Simulation summary

Crystal, Symmetry, Theory, Result, experimental value
FeAlTeO6, P-31c, r2SCAN+U, shear elastic modulus 108 GPa; modulus of elasticity 274 GPa; Poisson's ratio 0.26; mass density 5.52 g/cm³; bulk modulus (K) 188 GPa; universal anisotropy 0.10, -
V₇(PO₄)₆, P-1, r2SCAN+U, shear elastic modulus 63.3 GPa; modulus of elasticity 163 GPa; Poisson's ratio 0.29; mass density 3.72 g/cm³; bulk modulus (K) 123 GPa; universal anisotropy 0.84, -
Sr₂BiCuO₆, C2/m, r²SCAN, shear elastic modulus 29.4 GPa; modulus of elasticity 80.7 GPa; Poisson's ratio 0.37; mass density 6.37 g/cm³; bulk modulus (K) 92.8 GPa; universal anisotropy 12, -
Ba₂SrZn, P4/mmm, r²SCAN, shear elastic modulus 9.4 GPa; modulus of elasticity 23.1 GPa; Poisson's ratio 0.23; mass density 3.75 g/cm³; bulk modulus (K) 14.4 GPa; universal anisotropy 0.19, -
ScCuAl, Imma, r²SCAN, shear elastic modulus 65.1 GPa; modulus of elasticity 162 GPa; Poisson's ratio 0.24; mass density 4.64 g/cm³; bulk modulus (K) 106 GPa; universal anisotropy 0.07, -
Sr₂Pd₅Pt₅, Pmmm, r²SCAN, shear elastic modulus 66.0 GPa; modulus of elasticity 173 GPa; Poisson's ratio 0.31; mass density 12.6 g/cm³; bulk modulus (K) 149 GPa; universal anisotropy 0.07, -
Li₂Ba₂AgAsTe₂, P6₃mc, r2SCAN+rVV10, shear elastic modulus 22 GPa; modulus of elasticity 56 GPa, -
SrRu₂GeP, I4mm, r²SCAN, shear elastic modulus 62.8 GPa; modulus of elasticity 152 GPa; Poisson's ratio 0.21; mass density 7.08 g/cm³; bulk modulus (K) 73.6 GPa; universal anisotropy 1.3, -
FeAl2V3O12, C2/m, r2SCAN+U, shear elastic modulus 75 GPa; modulus of elasticity 194 GPa, -
La2ZnMnO6, P21/c, r2SCAN+U, shear elastic modulus 74.3 GPa; modulus of elasticity 194 GPa; Poisson's ratio 0.30; mass density 6.92 g/cm³; bulk modulus (K) 162 GPa; universal anisotropy 0.10, -
Ba₂Sc₂Bi₂P, I4/mmm, r2SCAN+rVV10, shear elastic modulus 26.8 GPa; modulus of elasticity 66.9 GPa; Poisson's ratio 0.25; mass density 6.04 g/cm³; bulk modulus (K) 43.3 GPa; universal anisotropy 1.7, -
La₃Mg₄Pt₄, Immm, r²SCAN, shear elastic modulus 23.0 GPa; modulus of elasticity 62.8 GPa; Poisson's ratio 0.36; mass density 8.68 g/cm³; bulk modulus (K) 75.0 GPa; universal anisotropy 0.84, -
LaNi₂O₄, C2/c, r2SCAN+U, shear elastic modulus 56.3 GPa; modulus of elasticity 150 GPa; Poisson's ratio 0.33; mass density 6.33 g/cm³; bulk modulus (K) 141 GPa; universal anisotropy 0.90, -
GaPSe₂S₂, C2, r2SCAN+rVV10, shear elastic modulus 18 GPa; modulus of elasticity 45 GPa, -
L10 NiCu, -, r²SCAN, shear elastic modulus 70.6 GPa; modulus of elasticity 189 GPa; Poisson's ratio 0.34; mass density 9.32 g/cm³; bulk modulus (K) 193 GPa; universal anisotropy 1.6, "Cu0.5Ni0.5 (alloy, Fm-3m): Young's modulus 200 GPa (film, homogeneous annealed foil, (111) texture, in-plane, microtensile test)"
IrGa5, I4/mcm, r²SCAN, shear elastic modulus 41.5 GPa; modulus of elasticity 110 GPa; Poisson's ratio 0.33; mass density 8.87 g/cm³; bulk modulus (K) 99.2 GPa; universal anisotropy 1.4, -
Sn₇TeI₁₂, R-3, r2SCAN+rVV10, shear elastic modulus 9 GPa; modulus of elasticity 23 GPa, -
LaCu₂Zn₅, Immm, r²SCAN, shear elastic modulus 27.3 GPa; modulus of elasticity 74.0 GPa; Poisson's ratio 0.36; mass density 7.32 g/cm³; bulk modulus (K) 85.3 GPa; universal anisotropy 1.2, -
AgIn5O8, F-43m, r²SCAN, shear elastic modulus 34.1 GPa; modulus of elasticity 94.7 GPa; Poisson's ratio 0.39; mass density 6.92 g/cm³; bulk modulus (K) 142 GPa; universal anisotropy 0.26, -
HfV3O9, Cc, r2SCAN+U, shear elastic modulus 25 GPa; modulus of elasticity 62 GPa, -
La2Ti4O11, C2/c, r²SCAN, shear elastic modulus 60.1 GPa; modulus of elasticity 158 GPa; Poisson's ratio 0.32; mass density 4.98 g/cm³; bulk modulus (K) 140 GPa; universal anisotropy 0.68, -
Fe5Al6, I4/mmm, r²SCAN, shear elastic modulus 100 GPa; modulus of elasticity 236 GPa, -
Mn₂PdPt₉, P4/mmm, r²SCAN, shear elastic modulus 84.3 GPa; modulus of elasticity 226 GPa; Poisson's ratio 0.34; mass density 18.2 g/cm³; bulk modulus (K) 233 GPa; universal anisotropy 0.33, -
LaHBr₂, P6₃/mmc, r2SCAN+rVV10, shear elastic modulus 16.0 GPa; modulus of elasticity 39.8 GPa; Poisson's ratio 0.24; mass density 4.91 g/cm³; bulk modulus (K) 21.2 GPa; universal anisotropy 3.5, -
La₂Ru₂Ga₂C, C2/m, r²SCAN, shear elastic modulus 39.1 GPa; modulus of elasticity 101 GPa; Poisson's ratio 0.29; mass density 7.49 g/cm³; bulk modulus (K) 74.2 GPa; universal anisotropy 0.98, -
CoNi₂CuN, P4/mmm, r²SCAN, shear elastic modulus 79.8 GPa; modulus of elasticity 213 GPa; Poisson's ratio 0.33; mass density 8.23 g/cm³; bulk modulus (K) 214 GPa; universal anisotropy 1.3, -
V2S, P4/nmm, r²SCAN, shear elastic modulus 50 GPa; modulus of elasticity 119 GPa, -
PrScS₃, Pnma, r2SCAN+rVV10, shear elastic modulus 40 GPa; modulus of elasticity 104 GPa, -
Nb2VRu5, Pbam, r²SCAN, shear elastic modulus 117 GPa; modulus of elasticity 306 GPa; Poisson's ratio 0.31; mass density 10.5 g/cm³; bulk modulus (K) 269 GPa; universal anisotropy 0.13, -
La₂Pd₄AgGa₃, P-4m2, r²SCAN, shear elastic modulus 10.8 GPa; modulus of elasticity 31.2 GPa; Poisson's ratio 0.45; mass density 8.51 g/cm³; bulk modulus (K) 85.6 GPa; universal anisotropy 16, -
KCrZrS4, Pm, r²SCAN, shear elastic modulus 21.5 GPa; modulus of elasticity 54.1 GPa; Poisson's ratio 0.26; mass density 3.02 g/cm³; bulk modulus (K) 34.7 GPa; universal anisotropy 2.7, -
ErMo₂SbO₉, C2/c, r²SCAN, shear elastic modulus 31.4 GPa; modulus of elasticity 79.4 GPa; Poisson's ratio 0.26; mass density 5.22 g/cm³; bulk modulus (K) 54.1 GPa; universal anisotropy 0.39, -